First-principles data

Ca$_{2}$CuAg in #11; r2SCAN; electrons per atom (filled shells, Cu 3d) 9.9; band centre from the Fermi level (filled shells, Cu 3d) -2.83 eV; electrons per atom (filled shells, Ag 4d) 9.9; band centre from the Fermi level (filled shells, Ag 4d) -5.32 eV
KNaY$_{2}$Cl$_{8}$ in #10; r2SCAN+rVV10; electrons per atom (filled shells, K 3p) 6.0; band centre from the valence band top (filled shells, K 3p) -10.63 eV; electrons per atom (filled shells, Y 4d) 1.6; electrons per atom (filled shells, Cl 3p) 5.5; band centre from the valence band top (filled shells, Cl 3p) -1.15 eV
CaYAgSe$_{3}$ in #11; r2SCAN+rVV10; electrons per atom (filled shells, Ag 4d) 9.8; band centre from the valence band top (filled shells, Ag 4d) -4.22 eV; electrons per atom (filled shells, Y 4d) 1.9; electrons per atom (filled shells, Se 4p) 4.9; band centre from the valence band top (filled shells, Se 4p) -2.49 eV
wurtzite-stannite copper cadmium germanium sulfide; r2SCAN; electrons per atom (filled shells, Cu 3d) 9.8; band centre from the valence band top (filled shells, Cu 3d) -1.82 eV; electrons per atom (filled shells, Cd 4d) 10; band centre from the valence band top (filled shells, Cd 4d) -9.01 eV; electrons per atom (filled shells, Ge 4s) 1.2; band centre from the valence band top (filled shells, Ge 4s) -10.97 eV
K$_{2}$AcPuSe$_{4}$ in #10; r2SCAN+rVV10; electrons per atom (filled shells, Pu 5f) 5.3; band centre from the valence band top (filled shells, Pu 5f) -0.66 eV; electrons per atom (filled shells, Se 4p) 4.8; band centre from the valence band top (filled shells, Se 4p) -2.13 eV
BaRu$_{4}$Si$_{4}$ in #86; r2SCAN; electrons per atom (filled shells, Ba 5p) 5.9; band centre from the Fermi level (filled shells, Ba 5p) -13.46 eV; electrons per atom (filled shells, Ru 4d) 7.6; band centre from the Fermi level (filled shells, Ru 4d) -2.87 eV; electrons per atom (filled shells, Si 3p) 2.7; band centre from the Fermi level (filled shells, Si 3p) -4.15 eV
La4SiPBr2 in P2/m; r2SCAN+rVV10; electrons per atom (filled shells, La 5d) 2.1; band centre from the Fermi level (filled shells, La 5d) -2.42 eV; electrons per atom (filled shells, La 4f) 0.2; band centre from the Fermi level (filled shells, La 4f) -2.10 eV; electrons per atom (filled shells, Si 3p) 2.9; band centre from the Fermi level (filled shells, Si 3p) -1.63 eV
SrAg2P4O12 in P4/nbm; r2SCAN; electrons per atom (filled shells, Ag 4d) 9.9; band centre from the valence band top (filled shells, Ag 4d) -1.36 eV; electrons per atom (filled shells, P 3p) 1.1; band centre from the valence band top (filled shells, P 3p) -6.93 eV; electrons per atom (filled shells, O 2p) 4.9; band centre from the valence band top (filled shells, O 2p) -4.34 eV
BaMgO$_{2}$ in #152; r2SCAN; electrons per atom (filled shells, Ba 5p) 6.0; band centre from the valence band top (filled shells, Ba 5p) -10.53 eV; electrons per atom (filled shells, O 2p) 5.5; band centre from the valence band top (filled shells, O 2p) -0.99 eV
Mn$_{2}$VAl in #123; r2SCAN; electrons per atom (filled shells, Mn 3d) 5.7; band centre from the Fermi level (filled shells, Mn 3d) -2.85 eV; electrons per atom (filled shells, V 3d) 3.9; band centre from the Fermi level (filled shells, V 3d) -2.00 eV; electrons per atom (filled shells, Al 3p) 2.7; band centre from the Fermi level (filled shells, Al 3p) -3.53 eV
C2H9N4O4P in Cc; r2SCAN+rVV10; electrons per atom (filled shells, O 2p) 5.0; band centre from the valence band top (filled shells, O 2p) -2.53 eV; electrons per atom (filled shells, N 2p) 4.1; band centre from the valence band top (filled shells, N 2p) -4.92 eV
PrNHCl in P63mc; r2SCAN; electrons per atom (filled shells, Cl 3p) 5.5; band centre from the valence band top (filled shells, Cl 3p) -3.08 eV
Na$_{4}$Ba$_{3}$P$_{4}$ in #71; r2SCAN+rVV10; electrons per atom (filled shells, Ba 5p) 6.0; band centre from the valence band top (filled shells, Ba 5p) -13.51 eV; electrons per atom (filled shells, P 3p) 4.7; band centre from the valence band top (filled shells, P 3p) -1.47 eV
VCo4Ge2 in R-3m; r2SCAN; electrons per atom (filled shells, Ge 4p) 3.2; band centre from the Fermi level (filled shells, Ge 4p) -4.29 eV
Zr3Au5 in P4/mmm; r2SCAN; electrons per atom (filled shells, Zr 4d) 3.1; band centre from the Fermi level (filled shells, Zr 4d) -2.72 eV; electrons per atom (filled shells, Au 5d) 9.5; band centre from the Fermi level (filled shells, Au 5d) -5.32 eV
Hf$_{2}$Cu$_{7}$ in #12; r2SCAN; electrons per atom (filled shells, Hf 5d) 3.3; band centre from the Fermi level (filled shells, Hf 5d) -2.60 eV; electrons per atom (filled shells, Cu 3d) 9.7; band centre from the Fermi level (filled shells, Cu 3d) -3.41 eV
TaRh$_{4}$In$_{3}$ in #123; r2SCAN; electrons per atom (filled shells, In 5p) 2.0; band centre from the Fermi level (filled shells, In 5p) -4.16 eV
Ta$_{5}$Mo$_{3}$ in #12; r2SCAN; electrons per atom (filled shells, Ta 5d) 3.9; band centre from the Fermi level (filled shells, Ta 5d) -1.99 eV; electrons per atom (filled shells, Mo 4d) 5.3; band centre from the Fermi level (filled shells, Mo 4d) -2.06 eV
Y$_{4}$Si$_{2}$O$_{7}$S$_{3}$ in #141; r2SCAN; electrons per atom (filled shells, Y 4d) 1.4; band centre from the valence band top (filled shells, Y 4d) -3.92 eV; electrons per atom (filled shells, Si 3p) 0.9; band centre from the valence band top (filled shells, Si 3p) -6.30 eV; electrons per atom (filled shells, O 2p) 5.0; band centre from the valence band top (filled shells, O 2p) -4.68 eV
NaErP$_{4}$O$_{12}$ in #14; r2SCAN; electrons per atom (filled shells, Er 5d) 1.1; band centre from the valence band top (filled shells, Er 5d) -3.57 eV; electrons per atom (filled shells, P 3p) 1.1; band centre from the valence band top (filled shells, P 3p) -5.59 eV; electrons per atom (filled shells, O 2p) 5.0; band centre from the valence band top (filled shells, O 2p) -2.73 eV
BaTi$_{3}$Bi$_{4}$ in #69; r2SCAN+rVV10; electrons per atom (filled shells, Bi 6p) 3.8; band centre from the Fermi level (filled shells, Bi 6p) -2.64 eV
LuY3O6 in C2; r2SCAN; electrons per atom (filled shells, Lu 5d) 1.2; band centre from the valence band top (filled shells, Lu 5d) -2.13 eV; electrons per atom (filled shells, Lu 4f) 14; band centre from the valence band top (filled shells, Lu 4f) -1.38 eV; electrons per atom (filled shells, Y 4d) 1.2; band centre from the valence band top (filled shells, Y 4d) -2.13 eV
melilite-type Sr$_{2}$ZnGe$_{2}$OS$_{6}$; r2SCAN; electrons per atom (filled shells, O 2p) 5.0; band centre from the valence band top (filled shells, O 2p) -3.77 eV; electrons per atom (filled shells, S 3p) 4.9; band centre from the valence band top (filled shells, S 3p) -1.61 eV
Ba$_{2}$IrGa$_{7}$ in #115; r2SCAN; electrons per atom (filled shells, Ba 5p) 5.9; band centre from the Fermi level (filled shells, Ba 5p) -13.50 eV; electrons per atom (filled shells, Ir 5d) 8.3; band centre from the Fermi level (filled shells, Ir 5d) -2.17 eV; electrons per atom (filled shells, Ga 4s) 1.1; band centre from the Fermi level (filled shells, Ga 4s) -6.50 eV
LaZn$_{11}$Ge in #12; r2SCAN; electrons per atom (filled shells, Ge 4s) 1.7; band centre from the Fermi level (filled shells, Ge 4s) -8.95 eV; electrons per atom (filled shells, Ge 4p) 3.8; band centre from the Fermi level (filled shells, Ge 4p) -3.89 eV
Cs6PbF8 in R-3; r2SCAN; electrons per atom (filled shells, F 2p) 5.8; band centre from the valence band top (filled shells, F 2p) -1.74 eV
BiCu$_{3}$O$_{2}$(SeO$_{3}$)$_{2}$Cl francisite; r2SCAN+U+rVV10; electrons per atom (filled shells, Bi 6s) 1.8; band centre from the valence band top (filled shells, Bi 6s) -8.19 eV; electrons per atom (filled shells, Bi 6p) 1.2; band centre from the valence band top (filled shells, Bi 6p) -4.47 eV; electrons per atom (filled shells, Cu 3d) 9.2; band centre from the valence band top (filled shells, Cu 3d) -3.45 eV
Li$_{2}$LaTa$_{2}$O$_{7}$ in #139; r2SCAN; electrons per atom (filled shells, La 5d) 1.1; band centre from the Fermi level (filled shells, La 5d) -7.10 eV; electrons per atom (filled shells, La 4f) 0.3; band centre from the Fermi level (filled shells, La 4f) -4.43 eV; electrons per atom (filled shells, Ta 5d) 2.5; band centre from the Fermi level (filled shells, Ta 5d) -7.37 eV
Y$_{2}$NiAuAl$_{4}$ in #38; r2SCAN; electrons per atom (filled shells, Y 4d) 2.2; band centre from the Fermi level (filled shells, Y 4d) -2.42 eV; electrons per atom (filled shells, Ni 3d) 8.9; band centre from the Fermi level (filled shells, Ni 3d) -2.20 eV; electrons per atom (filled shells, Au 5d) 9.5; band centre from the Fermi level (filled shells, Au 5d) -6.22 eV
C$_{12}$H$_{22}$N$_{4}$O$_{10}$ in #2; r2SCAN+rVV10; electrons per atom (filled shells, C 2p) 2.5; band centre from the valence band top (filled shells, C 2p) -5.19 eV; electrons per atom (filled shells, H 1s) 0.5; band centre from the valence band top (filled shells, H 1s) -6.75 eV; electrons per atom (filled shells, O 2p) 4.8; band centre from the valence band top (filled shells, O 2p) -3.29 eV
CuCoAlSe$_{4}$ in #91; r2SCAN; electrons per atom (filled shells, Cu 3d) 9.6; band centre from the Fermi level (filled shells, Cu 3d) -2.30 eV; electrons per atom (filled shells, Co 3d) 7.7; band centre from the Fermi level (filled shells, Co 3d) -1.49 eV; electrons per atom (filled shells, Al 3p) 1.8; electrons per atom (filled shells, Se 4p) 4.5
CuAg$_{2}$Au in #129; r2SCAN; electrons per atom (filled shells, Cu 3d) 9.8; band centre from the Fermi level (filled shells, Cu 3d) -2.51 eV; electrons per atom (filled shells, Ag 4d) 9.9; band centre from the Fermi level (filled shells, Ag 4d) -4.81 eV; electrons per atom (filled shells, Au 5d) 9.8; band centre from the Fermi level (filled shells, Au 5d) -4.66 eV